Simulation summary

PBEsol predicts that MnB4 (manganese tetraboride) (space group Pnnm, No. 58) has a volume of the unit cell (Z = 2) of 71.05 Å³ and a volume per atom of 7.105 Å³.
PET-OMat-S (machine-learned potential) gives Ca2 Sn1 Te3 (space group Immm, No. 71) a conventional cell volume of 396.9 Å³ and a number of atoms in the cell of 12.
PET-OMAD-S (machine-learned potential) gives La1 Nb1 Si3 (space group P63/mmc, No. 194) a unit cell volume (Z = 2) of 188.5 Å³.
PET-OMat-S (machine-learned potential) predicts that Al1 Cu1 Ni1 (space group P3m1, No. 156) has a conventional cell volume of 37.32 Å³ and a number of atoms in the cell of 3.
r2SCAN gives B2 Ir1 La2 N2 Ru1 (space group P-4m2, No. 115) a unit cell volume (8 atoms) of 113.0 Å³.
vdW-DF-cx gives Ge5 S3 Te2 (space group R-3m, No. 166) a volume of the unit cell (hexagonal axes, 30 atoms) of 680.1 Å³.
r2SCAN gives Pd1 Y1 (space group Pm-3m, No. 221) a unit cell volume of 42.80 Å³ and a number of atoms in the cell of 2.
PET-MAD-S 1.6 (machine-learned potential) gives Br4 Cl2 Te1 Tl2 (space group C2/m, No. 12) a unit cell volume (Z = 2) of 580.1 Å³.
r2SCAN+rVV10 predicts that RbBS2 (space group R3m) has a cell volume (hexagonal axes) of 1026 Å³ and a number of formula units Z of 9.
r2SCAN predicts that pyrochlore gadolinium pyrogermanate has a unit cell volume of 1001 Å³ and a number of formula units Z of 8.
HSE06 gives SrIn2O4 (strontium indate) (space group P21/m, No. 11) a volume of the unit cell (14 atoms) of 206.6 Å³.
PBEsol gives Pt3 Sb2 Zn1 (space group Cmcm, No. 63) a unit cell volume (24 atoms) of 456.7 Å³ and a volume per atom of 19.03 Å³.
r2SCAN+rVV10 predicts that matlockite (PbClF) (space group P4/nmm) has a unit cell volume of 120.1 Å³ and a number of formula units Z of 2.
LDA predicts that simple cubic arsenic has a volume of the unit cell of 19.11 Å³, a number of atoms in the cell of 1 and a volume per atom of 19.11 Å³.
r2SCAN gives ErNi6Si4 (space group P-6m2) a unit-cell volume of 135.6 Å³ and a number of atoms in the cell of 11.
PBEsol gives LaTaO4 (lanthanum tantalate) (space group P2/c, No. 13) a unit cell volume (12 atoms) of 162.7 Å³ and a volume per atom of 13.56 Å³.
r2SCAN+rVV10 gives Bi4 S2 Se1 (space group R-3m, No. 166) a unit cell volume (hexagonal axes, 21 atoms) of 611.7 Å³.
PBE gives Mg3La (space group Fm-3m) a cell volume V of 422.3 Å³ and a number of atoms in the cell of 16.
PBEsol predicts that C2 Sn1 Ta4 Te1 (space group P-6m2, No. 187) has a volume of the unit cell of 124.6 Å³, a number of formula units Z of 1 and a volume per atom of 15.57 Å³.
r2SCAN predicts that Al1 As1 P1 Sc1 (space group Cm, No. 8) has a volume of the conventional unit cell (Z = 4) of 389.3 Å³ and a volume per atom of 24.33 Å³.
PBEsol gives Mg6SO3Se2 (space group P1) a volume of the unit cell of 206.2 Å³ and a number of atoms in the cell of 12.
PBE+U predicts that HfO2 (space group P42/nmc) has a unit cell volume (6 atoms) of 68.39 Å³.
r2SCAN predicts that Co3 Pd1 (space group P-6m2, No. 187) has a volume of the unit cell of 47.87 Å³ and a number of formula units Z of 1.
HSE06 gives Sr3Ti2GeO9 (space group P-3m1) a unit-cell volume (Z = 1) of 172.5 Å³.